Simulation summary

- RhSn$_2$ (Fm$\bar{3}$m), -1% (001) biaxial strain: rev-vdW-DF2 calculated band-gap energy 0.00 eV; vs experimental value: unstrained RhSn2 (C16, I4/mcm): band gap 0 eV (a metal, no gap)
- Cd2TeSe (P-4m2), (100) surface, ending in CdSe over CdTe, from the bulk band edges: r2SCAN+rVV10 surface EA 4.70 eV
- CoTi$_7$N$_8$ (Fm$\bar{3}$m): r2SCAN incompressibility 287 GPa
- ScMoGe (P4/nmm): r2SCAN (ρλ)_max (worst transport axis) 19.1 ×10⁻¹⁶ Ω m²
- BaMnGa2Ge (P4/mmm): r2SCAN magnetic moment 0.00 μB/atom
- CsPdAlF$_6$ (Pnma): r2SCAN mass per unit volume 4.56 g/cm3
- V2CoPd (P4/mmm), (110) surface, 5.5 Å film: HSE06 average DOS within approximately ±0.2 eV of the Fermi level 0.643 states/eV per atom
- Hf$_6$ScGaN (F$\bar{4}$3m): HSE06 average DOS within approximately ±0.2 eV of the Fermi level 0.906 states/eV per atom
- VGeO$_4$ (Pmmm): HSE06 (remark: doubtful: it includes the strain energy of another functional's geometry) E − E(I41md ordering) 29.07 meV/atom
- Ca$_2$Pd$_6$P (C2/m): r2SCAN palladium 4d occupation number per atom 9.4, band center ε_4d − E$_F$ of occupied Pd states -3.06 eV, phosphorus 3p occupation number per atom 3.5, band center ε_3p − E$_F$ of occupied P states -5.30 eV
- C$_{11}$H$_9$CeN$_2$O$_7$ (P$\bar{1}$): r2SCAN+rVV10 magnetization 0.037 T
- Sr$_2$AsCl (R$\bar{3}$m), +2% (0001) biaxial strain: LDA (remark: without LO-TO splitting) highest Γ-point phonon frequency 161 1/cm
- MoCoRhGa (P4/mmm), m/n superlattice, m = 2, n = 2: r2SCAN average DOS within approximately ±0.4 eV of the Fermi level 0.614 states/eV per atom, near-E$_F$ spin polarization 17.07 %, maximum atom-resolved spin moment 1.044 μB
- huntite-type YSc$_3$(BO$_3$)$_4$: r2SCAN incompressibility 166 GPa
- film of Rh(111) on W$_2$C(010): r2SCAN+rVV10 separation work 5.57 J/m², shortest interatomic distance across the interface 2.06 Å, contact potential difference (CPD) 0.51 eV
- Ba2CaPd3O6 (Fmmm), interstitial H: HSE06 (remark: further charges may be stable) (1+/0) thermodynamic transition level above the valence band edge 1.75 eV, (1+/0) thermodynamic transition level below the conduction band edge 1.31 eV
- LiCdPTe$_4$ (I$\bar{4}$): PET-OMat-S (machine-learned potential) G$_{VRH}$ 5.13 GPa, E$_{Hill}$ 13.82 GPa, C$_{11}$ 25.54 GPa, C$_{12}$ 9.45 GPa, C$_{13}$ 11.93 GPa, C$_{33}$ 18.93 GPa
- SrZr(PO4)2 (P-1), self-trapped hole: r2SCAN self-trapping energy E$_{ST}$ 1.15 eV, level position above the VBM 2.64 eV, lattice distortion energy 1.49 eV, activation energy for hopping 0.37 eV
- Zn$_4$P$_6$ON$_{12}$ (I$\bar{4}$3m), native O interstitial (O$_\text{i}$), chemical potential limit: equilibrium with host decomposition phases: r2SCAN with HSE06 band edges defect formation energy with E$_F$ halfway between the VBM and CBM 3.84 eV
- Mn$_7$As$_2$P$_2$ (Amm2): PBEsol+DMFT calculated band-gap energy 0.00 eV
- GdThTe$_6$ (Pm): r2SCAN+rVV10 layer exfoliation energy 19.6 meV/Å^2
- 2H-YCuO2 (P63/mmc), +1.2% shear strain between [11-20] and [1-100]: PBEsol softest optical mode frequency at q = 0 (negative if unstable) 37.46 1/cm, ⟨ε$_∞$⟩ 5.066, orientationally averaged refractive index in the long-wavelength limit 2.251
- (010) Zr$_{10}$Ir$_9$AuGe$_2$Sb$_8$ surface (Cm): r2SCAN+rVV10 E$_{surf}$ 1.92 J/m²
- MnPd$_4$Sb (C2/m): r2SCAN modulus of the Mn atomic spin moment with SO coupling 4.18 μB